Calculations on RbCaSb (#129) with r2SCAN yield a largest principal value of the lattice thermal conductivity tensor at 300 K from r²SCAN with van der Waals interactions of 1.69 W/(m K).